Computed values

Formula  Space group  Functional  γel [mJ/(mol K²)]
WCr  Pm-3m  PBEsol+DMFT  3.486